tetragonal Cu2CdSiTe4 (001) on a SnSe (010) [Cmcm] substrate; r²SCAN+rVV10; work of separation: 0.500 J/m2; shortest film–substrate distance: 2.61 angstrom; interface dipole potential step ΔV: 0.245 eV
tetragonal LaNi4Zn2 in I4/mmm, no. 139; r²SCAN; resistivity–mean free path product along the worst axis: 22.7 ×10⁻¹⁶ Ω m²
monoclinic LiInGe2O6 in C2/c, no. 15; r²SCAN; E_hull: 5 meV atom⁻¹; cohesive energy (E_coh): 4.80 eV/atom; calculated density: 4.98 g/cc
Sc6As2TeS3 in C2/m; r²SCAN; Fermi-level density of states g(E_F) in the presence of SOC: 0.39 per eV per atom
tetragonal Y2Ti2O5S2 in I4/mmm, no. 139, holes; r²SCAN + SOC (remark: The undoped crystal's own electrons and holes change the coefficient by 10 μV/K or more up to 10¹⁸ per cm³ at 900 K, and the second set's often at heavier doping and lower temperature too. Those values hang on the gap, and on giving electrons and holes the same relaxation time. r2SCAN usually makes a gap too narrow. HSE06 gives these bands a gap of 1.91 eV); Seebeck coefficient S at T = 600 K and doping concentration 1e+18 cm⁻³: 632 μV K⁻¹; Seebeck coefficient S at T = 600 K and doping concentration 1e+19 cm⁻³: 435 μV K⁻¹; Seebeck coefficient S at T = 600 K and doping concentration 1e+20 cm⁻³: 248 μV K⁻¹; Seebeck coefficient S at T = 600 K and doping concentration 1e+21 cm⁻³: 126 μV K⁻¹
orthorhombic CsCuO2 in Cmcm, no. 63; r²SCAN; phonon contribution to the Helmholtz free energy (T = 50 K): 54 meV atom⁻¹; phonon contribution to the Helmholtz free energy (T = 100 K): 49 meV atom⁻¹; phonon contribution to the Helmholtz free energy (T = 200 K): 31 meV atom⁻¹; phonon contribution to the Helmholtz free energy (T = 298 K): 4 meV atom⁻¹; phonon contribution to the Helmholtz free energy (T = 600 K): -115 meV atom⁻¹; phonon contribution to the Helmholtz free energy (T = 1000 K): -329 meV atom⁻¹
hexagonal ZrCoSn in P-62m, no. 189; r²SCAN; electric field gradient (EFG) V_zz at zirconium nuclei: 3.37 ×10²¹ V/m²; η of the EFG at Zr: 0.69; Zr NQCC (absolute value): 14.4 MHz; highest zero-field quadrupole resonance frequency of the Zr nuclei: 4.00 MHz; electric field gradient (EFG) V_zz at tin nuclei: -4.43 ×10²¹ V/m²; η of the EFG at Sn: 0.09
(110)-oriented orthorhombic LaP3O9 surface in C2221, no. 20, outermost layer LaO, subsurface 2 O; r²SCAN; energy of occupied surface states above the valence band maximum: 0.54 eV; offset of the empty surface band minimum below the bulk CBM: 0.57 eV; average surface stress (f_xx + f_yy)/2 (positive in tension): 0.5 N/m
tetragonal CaFeRuSi2 in I-4m2, no. 119; r²SCAN; lightness (L*): 75; a* (CIELAB colour): 0.00; b*: 2; C*: 2
trigonal La3Y2LuO9 in P3m1, no. 156, point defect V_{Y}^× (site 2 of 2), 45-atom cell; r²SCAN+D3(BJ)-ATM; total spin magnetic moment of the cell: 3 μB; max. atomic spin moment m_s: 0.281 μB
Ag3MoO3F3 in R3; r²SCAN; shear modulus: 10.9 GPa; modulus of elasticity: 31.0 GPa; lateral contraction ratio ν: 0.42; calculated density: 6.28 g/cc; bulk modulus of elasticity: 52.2 GPa; universal anisotropy index A^U: 1.7
rhombohedral CdGa4As4S in R3m, no. 160, point defect F_{S}, in the growth that favours it most; r²SCAN with HSE06 band edges; energy of formation for net charge +1 with the electron chemical potential at the VBM: 0.24 eV; energy of formation for net charge 0 with the electron chemical potential at the VBM: 1.27 eV; energy of formation for net charge -1 with the electron chemical potential at the VBM: 2.08 eV
cubic Sr6GeO8 in Fm-3m, no. 225; PBEsol; wavenumber of the lowest-lying optical phonon at the Brillouin zone centre (negative if imaginary): 70.93 cm^-1; orientation-averaged phonon thermal conductivity at 300 K: 4.190 W/m·K; average lattice thermal conductivity of the isotopically pure crystal at 300 K: 4.199 W/m·K; ⟨ε_∞⟩: 3.748; static refractive index n(0) averaged over directions: 1.936; Δn (n_e − n_o): 0.000
a-HfO2 with a crystalline PdTa overlayer, with 7 interfacial O atoms per nm²; r²SCAN with HSE06 band edges (remark: a learned potential made the glass; doubtful); p-type Schottky barrier height: 3.477 eV
monoclinic Cu2HgSiSe2S2 in C2, no. 5; r²SCAN + SOC; spin splitting ΔE_VB: 7 meV; k-linear spin-splitting coefficient of the valence band: 0.10 eV Å; spin splitting of the conduction band: 0.00 meV; conduction-band spin-splitting coefficient α: 0.17 eV Å
tetragonal Fe2CoPt2Ni in P4mm, no. 99; EAM (force field) (remark: without LO-TO splitting); ω_max(Γ): 292 cm^-1
LaY3Cr4O12 in Pm; r²SCAN+U; single-crystal elastic constant C44: 116 GPa; single-crystal elastic constant C55: 118 GPa; single-crystal elastic constant C66: 92.9 GPa; single-crystal elastic constant C15: 6.8 GPa; single-crystal elastic constant C25: -2.3 GPa; single-crystal elastic constant C35: 1.1 GPa
monoclinic Mn2Pd6Pt in C2/m, no. 12; r²SCAN; ΔH_f: -0.34 eV/atom
monoclinic Y2AgGe2 in C2/m, no. 12; r²SCAN; shortest Ge–Ge bond length: 2.54 angstrom; NN Ag–Ge separation: 2.60 angstrom; NN Y–Ge separation: 2.98 angstrom
tetragonal MgBeS2 in I-42d, no. 122; r²SCAN; shear modulus: 36 GPa; modulus of elasticity: 93 GPa
KTbP4O12 in P21; r²SCAN (remark: signs depend on the cell's orientation); piezoelectric coefficient d34: -3.2 pC/N; piezoelectric coefficient d36: -1.7 pC/N
rorisite (CaClF); r²SCAN; B/G ratio: 1.90; longitudinal speed of sound: 5.59 km s⁻¹; shear wave velocity: 3.11 km s⁻¹; average speed of sound: 3.46 km s⁻¹; characteristic Debye temperature Θ: 400 K; κ_ph,min: 0.99 W/m·K
Bi4(BO3)4(O2) in P-1; HSE06; largest sphere-integrated O moment magnitude: 0.56 μB
chalcopyrite MgGeAs2; r²SCAN; Fröhlich polaron binding energy E_p (hole): 7 meV; electron Fröhlich polaron binding energy: 4 meV
rhombohedral Sc4Pd2CuAg in R-3m, no. 166; r²SCAN; resistivity–mean free path product along the worst axis: 9.61 ×10⁻¹⁶ Ω m²
amorphous Si49B37Al14 oxynitride with 48% N; r²SCAN+rVV10 (remark: a learned potential made the glass); longitudinal sound speed c_L: 7.69 km s⁻¹; shear wave velocity: 4.42 km s⁻¹
hexagonal Pd2AuZn6 in P-62m, no. 189; r²SCAN; interband ε_2 at 3 eV: 12; interband ε_2 at 5 eV: 5.1
triclinic Ag5PO4 in P-1, no. 2; r²SCAN+rVV10; ΔH_f: -0.99 eV/atom
tetragonal Pt7SnSb2 in I4/mmm, no. 139; HSE06; DOS within ~0.2 eV of E_F: 0.170 states/eV per atom
triclinic C19H20Ru in P-1, no. 2; r²SCAN+rVV10; ΔH_f: 0.00 eV/atom
K2NiF4-type Ca2SiO4 in I4/mmm, (001) surface, ending in O over Ca, from the bulk band edges; r²SCAN; surface ionization energy: 4.07 eV
trigonal YAl2Si2 in P-3m1, no. 164; r²SCAN; NN Al–Si separation: 2.50 angstrom; NN Y–Si separation: 2.97 angstrom